Cu2HgSnO4 in I-42m, tetragonal by SevenNet-0 (machine-learned potential) → unit cell volume (Z = 2) 228.5 Å³
YF3 in Pm-3m, cubic by BLYP → unit cell volume 85.36 Å³, number of formula units Z 1
Cu2SnGeO6 in Pmm2, orthorhombic by HSE06+D3(BJ) (remark: not the ground state) → unit cell volume (10 atoms) 118.6 Å³
NaLi2F3 in P21/m, monoclinic by SevenNet-l3i5 (machine-learned potential) → unit cell volume 120.8 Å³, number of formula units Z 2
antiperovskite K3OBr by r2SCAN+rVV10 → unit cell volume (5 atoms) 136.5 Å³
Ti2V3C4 in C2/m, monoclinic by r²SCAN → unit cell volume (Z = 2) 184.7 Å³
Sn3Se2 in P21/m by PBE → unit cell volume 294.3 Å³, number of formula units Z 2, volume per atom 29.43 Å³
BaMnF4 in I4/mcm, tetragonal by r2SCAN+U → unit cell volume 404.9 Å³, number of formula units Z 4
Rb3Nb2AsSe11 in Cc, monoclinic by PBE → unit cell volume (Z = 4) 2170 Å³, volume per atom 31.91 Å³
Hf4IrAu in P4/mmm, tetragonal by TM → unit cell volume 114.8 Å³, number of formula units Z 1
zinc-blende BeSe in F-43m, cubic by PET-OMat-S (machine-learned potential) → unit cell volume 139.0 Å³, number of formula units Z 4
NbBiCl in P3m1, trigonal by rev-vdW-DF2 → unit cell volume 70.26 Å³, number of formula units Z 1, volume per atom 23.42 Å³
farringtonite Mg3(PO4)2 by r2SCAN+D4 → unit cell volume (26 atoms) 312.8 Å³
Na2MgI4 in Pnma, orthorhombic by r²SCAN → unit cell volume 1091 Å³, number of formula units Z 4
ThMo2O8 in I4/m, tetragonal by r²SCAN → unit cell volume (Z = 6) 1219 Å³
KHg2F5 in Immm by PBEsol → unit cell volume 245.8 Å³, number of formula units Z 2, volume per atom 15.37 Å³